Calculated properties

Li$_2$Mn$_3$AlO$_8$ (lithium manganese aluminum oxide) [No. 12]
functional: r2SCAN+U shifted to the HSE06 gap
RI at 589 nm (vibration direction 15° from a): 2.16
n(589 nm) at 48° from c: 2.26
RI at 589 nm (along b): 2.33

C4H12N6O4S2 [C2/c]
functional: r2SCAN+rVV10 shifted to the HSE06 gap
RI at 589 nm (along b): 1.54
n(589 nm) nearly ⊥ bc: 1.90
n(589 nm) at 5° from c: 2.40

FeTl$_2$P$_2$O$_6$ [No. 12]
functional: r2SCAN+U shifted to the HSE06 gap
n(589 nm) at 19° from c: 2.08
RI at 589 nm (along b): 2.09
RI at 589 nm (vibration direction 13° from a): 2.11

InCuTeS [No. 9]
functional: r2SCAN+rVV10 shifted to the HSE06 gap
n(589 nm) at 7° from c: 3.45
RI at 589 nm (along b): 3.55
n(589 nm) nearly ⊥ bc: 3.63

AcRhTcO6 [P312]
functional: r2SCAN shifted to the HSE06 gap
refractive index perpendicular to the c axis at 589 nm: 1.76
refractive index for 589 nm light polarised parallel to the c-axis: 2.39

Mn$_3$FeCr$_8$O$_{16}$ (manganese iron chromium oxide) [No. 8]
functional: r2SCAN+U shifted to the HSE06 gap
RI at 589 nm (vibration direction 35° from a): 2.21
n(589 nm) at 55° from c: 2.23
RI at 589 nm (along b): 2.23

Ra2YWO6 [R-3m]
functional: r2SCAN+U shifted to the HSE06 gap
refractive index perpendicular to the c axis at 589 nm: 2.00
refractive index for 589 nm light polarised parallel to the c-axis: 2.03

TlMnMoF6 [P-31c]
functional: r2SCAN+U shifted to the HSE06 gap
refractive index perpendicular to the c axis at 589 nm: 1.63
refractive index for 589 nm light polarised parallel to the c-axis: 1.62

C12H9AgN4O3 [P-1]
functional: r2SCAN+rVV10 shifted to the HSE06 gap
RI at 589 nm (vibration direction 39° from a): 1.66
index of refraction at 589 nm along a principal axis tilted 23° from b: 1.95
n(589 nm) at 48° from c: 2.17

Rb2KHTe [P4/mmm]
functional: r2SCAN+rVV10 shifted to the HSE06 gap
refractive index perpendicular to the c axis at 589 nm: 2.05
refractive index for 589 nm light polarised parallel to the c-axis: 2.02

NaVO2 [C2/m]
functional: r2SCAN+U shifted to the HSE06 gap
n(589 nm) at 6° from c: 1.86
n(589 nm) nearly ⊥ bc: 2.03
RI at 589 nm (along b): 2.39

Cs$_2$WO$_4$ (cesium tungsten oxide) [No. 62]
functional: r2SCAN shifted to the HSE06 gap
index of refraction along a at a wavelength of 589 nm: 1.75
RI at 589 nm (along b): 1.75
refractive index for 589 nm light polarised parallel to the c-axis: 1.74

Ba$_2$Pt$_3$O$_8$ (barium platinum oxide) [No. 12]
functional: r2SCAN shifted to the HSE06 gap
n(589 nm) nearly ⊥ bc: 2.18
RI at 589 nm (along b): 2.41
n(589 nm) at 5° from c: 2.42

Ca$_2$Br$_3$Cl [No. 164]
functional: r2SCAN+rVV10 shifted to the HSE06 gap
refractive index perpendicular to the c axis at 589 nm: 1.77
refractive index for 589 nm light polarised parallel to the c-axis: 1.74

Fr$_3$Sn$_2$Br$_7$ (francium tin bromide) [No. 139]
functional: r2SCAN+rVV10 shifted to the HSE06 gap
refractive index perpendicular to the c axis at 589 nm: 2.59
refractive index for 589 nm light polarised parallel to the c-axis: 2.35

AgF (silver fluoride) [No. 187]
functional: r2SCAN shifted to the HSE06 gap
refractive index perpendicular to the c axis at 589 nm: 2.03
refractive index for 589 nm light polarised parallel to the c-axis: 2.05
measured: AgF (Fm-3m): refractive index = 1.8 (at 589 nm)

PbZrO$_4$ (lead zirconium oxide) [No. 88]
functional: r2SCAN shifted to the HSE06 gap
refractive index perpendicular to the c axis at 589 nm: 2.51
refractive index for 589 nm light polarised parallel to the c-axis: 2.31

PaAcSi$_2$O$_8$ [No. 119]
functional: r2SCAN shifted to the HSE06 gap + spin-orbit coupling
refractive index perpendicular to the c axis at 589 nm: 1.91
refractive index for 589 nm light polarised parallel to the c-axis: 2.00

TiZrPbRaO$_6$ [No. 99]
functional: r2SCAN shifted to the HSE06 gap
refractive index perpendicular to the c axis at 589 nm: 2.27
refractive index for 589 nm light polarised parallel to the c-axis: 2.26

K$_2$NdTbSe$_4$ (potassium neodymium terbium selenide) [No. 10]
functional: r2SCAN+rVV10 shifted to the HSE06 gap
index of refraction at 589 nm for light polarized perpendicular to the ab-plane: 2.32
RI at 589 nm (along b): 2.51
index of refraction along a at a wavelength of 589 nm: 2.52

LiCaUN$_3$ (lithium calcium uranium nitride) [No. 11]
functional: r2SCAN shifted to the HSE06 gap
n(589 nm) at 29° from c: 2.37
RI at 589 nm (vibration direction 42° from a): 2.67
RI at 589 nm (along b): 2.84

Rb3CePu2S6 [C2/m]
functional: r2SCAN+rVV10 shifted to the HSE06 gap
refractive index at 589 nm nearly normal to the ab plane: 2.01
RI at 589 nm (along b): 2.25

MgNi$_2$F$_6$ (magnesium nickel fluoride) [No. 162]
functional: r2SCAN+U shifted to the HSE06 gap
refractive index perpendicular to the c axis at 589 nm: 1.52
refractive index for 589 nm light polarised parallel to the c-axis: 1.50

RbNaPu$_2$Cl$_8$ (rubidium sodium plutonium chloride) [No. 10]
functional: r2SCAN+rVV10 shifted to the HSE06 gap
RI at 589 nm (vibration direction 36° from a): 1.62
RI at 589 nm (along b): 1.69
n(589 nm) at 40° from c: 1.70

K$_2$NiCl$_4$ (potassium nickel chloride) [No. 139]
functional: r2SCAN+U+rVV10 shifted to the HSE06 gap
refractive index perpendicular to the c axis at 589 nm: 1.77
refractive index for 589 nm light polarised parallel to the c-axis: 1.73

CsAuTe (cesium gold telluride) [No. 51]
functional: r2SCAN+rVV10 shifted to the HSE06 gap
index of refraction along a at a wavelength of 589 nm: 3.22
RI at 589 nm (along b): 2.16
refractive index for 589 nm light polarised parallel to the c-axis: 2.92

olivine-type HoNaGeO$_4$
functional: r2SCAN shifted to the HSE06 gap
index of refraction along a at a wavelength of 589 nm: 1.76
RI at 589 nm (along b): 1.73
refractive index for 589 nm light polarised parallel to the c-axis: 1.74

MnBaP$_2$O$_7$ [No. 14]
functional: r2SCAN+U shifted to the HSE06 gap
refractive index at 589 nm nearly normal to the ab plane: 1.65
RI at 589 nm (along b): 1.66
RI at 589 nm (vibration direction 8° from a): 1.67

Ag$_2$BaGeSe$_2$S$_2$ [No. 42]
functional: r2SCAN+rVV10 shifted to the HSE06 gap
index of refraction along a at a wavelength of 589 nm: 2.80
RI at 589 nm (along b): 2.87
refractive index for 589 nm light polarised parallel to the c-axis: 2.58

Cr$_5$P$_4$O$_{16}$ [No. 2]
functional: r2SCAN+U shifted to the HSE06 gap
index of refraction at 589 nm along a principal axis tilted 40° from b: 1.77
RI at 589 nm (vibration direction 40° from a): 1.79
n(589 nm) at 43° from c: 1.85

C$_7$H$_6$CuIN$_4$ [No. 2]
functional: r2SCAN+rVV10 shifted to the HSE06 gap
index of refraction at 589 nm along a principal axis tilted 34° from b: 1.83
RI at 589 nm (vibration direction 21° from a): 2.09
n(589 nm) at 49° from c: 2.28

C13H8AuN3S2 [C2]
functional: r2SCAN+rVV10 shifted to the HSE06 gap
index of refraction along a at a wavelength of 589 nm: 1.85
index of refraction at 589 nm for light polarized perpendicular to the ab-plane: 2.18
RI at 589 nm (along b): 2.21